With HSE06+D3, we obtain for Sn3Zr2SSe9 in P3m1 a theoretical energy gap of 0.96 eV.
Calculations on V2RbCsN4 in F-43m (+2% [110] uniaxial strain) with DD-RSH-CAM yield a theoretical energy gap of 1.34 eV.